Crystal & Space group & System & Method & Remark & Highest zone-center phonon frequency [cm-1] \\
\hline
Cs$_{3}$Ti$_{2}$Br$_{9}$ & Cmc2$_{1}$, no. 36 & - & r2SCAN+U+rVV10 & without LO-TO splitting & 290 \\
InGaPAs & Pm, no. 6 & - & r²SCAN & without LO-TO splitting & 328 \\
chalcopyrite MgSiAs$_{2}$ & I$\bar{4}$2d, no. 122 & (001) biaxial strain, ε = +1.5% & LDA & without LO-TO splitting & 393 \\
SnZn3TeSe3 & Pm & - & PET-MAD-S 1.6 (machine-learned potential) & without LO-TO splitting & 225 \\
ScZr$_{2}$Ge$_{6}$ & P6/mmm, no. 191 & - & PET-OMat-S (machine-learned potential) & without LO-TO splitting & 236 \\
Ag$_{2}$MgGeO$_{4}$ & I$\bar{4}$, no. 82 & - & r²SCAN & without LO-TO splitting & 771 \\
SrPdF6 & R-3 & - & SevenNet-l3i5 (machine-learned potential) & without LO-TO splitting & 578 \\
SrPdCu$_{4}$ & P$\bar{6}$m2, no. 187 & - & GGA-PBEsol & without LO-TO splitting & 249 \\
Pb$_{2}$MgSeTe$_{2}$ & I4/mmm, no. 139 & - & GGA-PBEsol & without LO-TO splitting & 252 \\
MgHg$_{6}$Te$_{7}$ & R3m, no. 160 & +1.6% uniaxial deformation along [0001], cell otherwise fixed & r²SCAN & without LO-TO splitting & 248 \\
Nb2Mo3 & I4/mmm & - & HSE & without LO-TO splitting & 273 \\
AlPS$_{2}$Se$_{2}$ & P1, no. 1 & - & MACE-MPA-0 (machine-learned potential) & without LO-TO splitting & 460 \\
Ca$_{2}$NAt & R$\bar{3}$m, no. 166 & - & r²SCAN & without LO-TO splitting & 368 \\
InB$_{3}$As$_{4}$ & Cm, no. 8 & - & GGA-PBEsol & without LO-TO splitting & 653 \\
spinel ZnCr$_{2}$S$_{4}$ & Fd$\bar{3}$m, no. 227 & - & HSEsol & without LO-TO splitting & 398 \\
Al$_{6}$NP$_{4}$As & P3m1, no. 156 & - & PET-OMAD-S (machine-learned potential) & without LO-TO splitting & 683 \\
Nb$_{10}$Ga$_{7}$ & P$\bar{3}$1m, no. 162 & - & GGA-PBEsol & without LO-TO splitting & 305 \\
Ru$_{4}$PtGa$_{5}$ & P4/mmm, no. 123 & - & GGA-PBEsol & without LO-TO splitting & 230 \\
V$_{5}$Mn$_{6}$Ge & Cmmm, no. 65 & - & PET-OMat-S (machine-learned potential) & without LO-TO splitting & 348 \\
SrCu$_{2}$Te$_{2}$ & I4/mmm, no. 139 & uniaxial [100] strain of -2.4% & r²SCAN & without LO-TO splitting & 144 \\
Y$_{5}$Pt$_{3}$ & P6$_{3}$/mcm, no. 193 & - & r²SCAN & has imaginary modes; without LO-TO splitting & 221 \\
Co$_{2}$C & Pnnm, no. 58 & - & MACE-MPA-0 (machine-learned potential) & without LO-TO splitting & 501 \\
YbO(OH) & P2$_{1}$/m, no. 11 & - & r²SCAN & without LO-TO splitting & 3802 \\
Li$_{3}$AgCl$_{4}$ & R3m, no. 160 & - & PET-MAD-S 1.6+D3(BJ) (machine-learned potential) & without LO-TO splitting & 438 \\